zircon-type TaBO₄(110)/β-ThCl₄(101) heterojunction; r2SCAN+rVV10 with HSE06 band edges; ΔEv (film relative to the substrate): -1.43 eV; ΔEc (film relative to the substrate): -1.21 eV
TiO₂(110) (P4₂/mnm)/cubic ZnTe(110) heterojunction; r2SCAN+rVV10 with HSE06 band edges; ΔEv (film relative to the substrate): -2.96 eV; ΔEc (film relative to the substrate): -1.62 eV
orthorhombic MgTi₂O₅(110)/polar orthorhombic ZrO₂(100) heterojunction; r2SCAN+rVV10 with HSE06 band edges; ΔEv (film relative to the substrate): -0.0161 eV; ΔEc (film relative to the substrate): -1.07 eV
cubic CsH(100)/orthorhombic BaAu₂P₄(001) heterojunction; r2SCAN+rVV10 with HSE06 band edges; ΔEv (film relative to the substrate): -0.804 eV; ΔEc (film relative to the substrate): 1.65 eV
P-4m2 AlInP2(100) [zincblende (110)] on Ibam Ba2ZnAs2(010); r2SCAN+rVV10 with HSE06 band edges; ΔEv (film relative to the substrate): -0.63 eV; ΔEc (film relative to the substrate): 0.44 eV
F-43m CdSe(110) on P-4m2 CdZnTe2(100) [zincblende (110)], fit 3; r2SCAN+rVV10 (remark: this method missed its lab check); ΔEv (film relative to the substrate): -0.71 eV; ΔEc (film relative to the substrate): -0.92 eV
P-4m2 HgCdTe2(100) [zincblende (110)] on P4/nmm BiOCl(001); r2SCAN+rVV10 with HSE06 band edges; ΔEv (film relative to the substrate): 2.93 eV; ΔEc (film relative to the substrate): -0.00348 eV
P21/c La2SiO5(100) on I4/mcm Ba3SiO5(001); r2SCAN+rVV10 with HSE06 band edges; ΔEv (film relative to the substrate): -1.92 eV; ΔEc (film relative to the substrate): -0.618 eV